DFT results

When Mg3CuO4 (space group Pm-3m) is calculated with SevenNet-0 (machine-learned potential), the conventional cell volume (8 atoms) is 76.49 Å³. We ran rSCAN on ZnCaSe2 (space group P3m1) and found that its volume of the unit cell is 114.3 Å³ and its number of atoms in the cell is 4. When MnAlSn (space group I4mm) is calculated with HSE06, the unit cell volume is 89.82 Å³ and the number of atoms in the cell is 6. We ran r²SCAN+D3 on NiTa2O6 (space group P42/mnm) and found that its volume of the conventional unit cell is 201.8 Å³, its number of atoms in the cell is 18 and its volume per atom is 11.21 Å³. We ran vdW-DF-cx on YOI (space group P4/nmm) and found that its conventional cell volume (Z = 2) is 139.1 Å³. When NiNb (space group P4/mmm) is calculated with PBEsol, the unit cell volume is 27.49 Å³ and the number of atoms in the cell is 2. We ran r2SCAN on CsCl-type IrY and found that its unit-cell volume is 39.86 Å³ and its number of atoms in the cell is 2. When Ag4I3Br (space group I-42m) is calculated with PBEsol, the unit cell volume (16 atoms) is 517.6 Å³.